DFT results

At the DFT (r2SCAN) level, WMn2Ge (P4/mmm) shows a unit cell volume (4 atoms) of 50.27 Å³ and a volume per atom of 12.57 Å³.